{"formula": "tetragonal Y-Sc-Cu compound YScCu6", "sg": "P4/mmm", "xc": "hybrid DFT (HSE06)", "calculated energy band gap [eV]": 0.0}